Calculated properties

Q: What does r²SCAN+rVV10 give for Rb<sub>2</sub>SrCl<sub>4</sub> (rubidium strontium chloride) in Pbam?
A: The formation enthalpy is -2.56 eV/atom.